Calculated properties

Within MACE-MPA-0+D3(BJ) (machine-learned potential), La2Si2O7 in C2/m is found to have a conventional cell volume of 322.7 Å³ and a number of atoms in the cell of 22.

Within SevenNet-l3i5 (machine-learned potential), RuIr3O8 in Immm is found to have a conventional cell volume (24 atoms) of 262.8 Å³ and a volume per atom of 10.95 Å³.